First-principles data

* orthorhombic SrPd₅As₂ (#71): r2SCAN meta-GGA formation energy -0.62 eV per atom
* YbNiO₃ perovskite (#14): r²SCAN+U formation energy -2.28 eV per atom
* rhombohedral KYSSe (#160): DFT-LDA formation energy -1.93 eV per atom
* hexagonal Y₂Rh₆Al₃B (#187): MACE-MPA-0 (machine-learned potential) formation energy -0.81 eV per atom
* HgCdGeSe4 (I-4): r²SCAN+rVV10 formation energy -0.42 eV per atom
* trigonal Hf₃Co₂NiSi₃ (#156): r2SCAN meta-GGA formation energy -0.41 eV per atom
* monoclinic Al₂Ga₄SbPAs₄ (#8): PBEsol+D3(BJ) (remark: doubtful: it includes the strain energy of another functional's geometry) formation energy -0.25 eV per atom
* Cs2LiSbBr6 (Fm-3m): r²SCAN+rVV10 formation energy -1.49 eV per atom